Ge with an amorphous B2O3 overlayer; dielectric-dependent PBE0 (remark: a learned potential made the glass; this method failed its lab check); calculated energy gap of the insulator 10.384 eV
amorphous Al0.8Zr0.2O1.37N0.15 on 4H-SiC; dielectric-dependent PBE0 (remark: a learned potential made the glass); calculated energy gap of the insulator 6.15 eV
1L-MoS2 with an amorphous Ta0.8Nb0.2O1.52N0.65 overlayer; dielectric-dependent PBE0 (remark: a learned potential made the glass; this method failed its lab check); calculated energy gap of the insulator 3.644 eV
Si with an amorphous Hf0.6La0.4O1.8 overlayer; dielectric-dependent PBE0 (remark: a learned potential made the glass; this method failed its lab check); calculated energy gap of the insulator 5.835 eV